Computed values

Calculations on PdAg2O3 (space group P6_3cm) with strained cells' stresses (r2SCAN) yield a longitudinal (P-wave) modulus fed into AMSET of 148 GPa.
Calculations on Y3S4 (space group C2/m) with r2SCAN+rVV10 yield a smallest principal plasma frequency ħω_p of 2.22 eV, a second-highest principal plasma energy divided by the highest of 0.96, an α_sol (flat surface) of 65 %, a daylight transmittance at a film thickness of 10 nm of 89 %, a LSPR quality factor −ε′/ε″ (λ = 633 nm) of 0.00 and an optical reflectivity at a wavelength of 633 nm of 7 %.